| Compound | Symmetry | Functional | Remark | Result |
|---|---|---|---|---|
| Ge5 Pb2 Si1 Sn2 | C2 | GGA-PBEsol | - | cell volume 559.2 Å³; number of formula units Z 2 |
| B1 Ga2 In1 P4 | P3m1 | GGA-PBE | - | unit cell volume (8 atoms) 158.4 Å³ |
| Li3 Mg1 Pd18 W2 | I4mm | HSE | - | unit-cell volume (48 atoms) 710.1 Å³ |
| CH3SiNO | Pnma | r²SCAN+D3(BJ) | doubtful | cell volume V 340.1 Å³; number of atoms in the cell 28 |
| Cr1 Si6 V2 | C222 | GGA-PBEsol | - | cell volume 219.2 Å³; number of formula units Z 2 |
| Al2 Co3 Ni1 Pt4 | Amm2 | GGA-PBEsol | - | cell volume V 257.6 Å³; number of formula units Z 2 |
| In2AsSb | C2/m | GGA-PBEsol | - | cell volume V 199.8 Å³; number of formula units Z 2 |
| Pd2 Ti1 | I4/mmm | r²SCAN | - | cell volume V (Z = 2) 91.38 Å³ |
| Sb3 Se4 | C2/m | BEEF-vdW | - | cell volume V 424.5 Å³; number of formula units Z 2 |
| GaAlNAs | Pmn21 | vdW-DF3-opt2 | - | unit cell volume 126.3 Å³; number of formula units Z 2 |
| Cu1 Dy1 Sn2 | P4/nmm | r²SCAN | - | unit cell volume (Z = 2) 177.4 Å³ |
| Rb3Ce(BO3)2 | P-3m1 | r²SCAN+U | - | volume of the conventional unit cell (Z = 1) 204.6 Å³; volume per atom 17.05 Å³ |